compound; space group; functional; mean K-site bond distance (CN = 5) [Å]
K2Na4I5Cl; C2/m, monoclinic; HSE; 3.384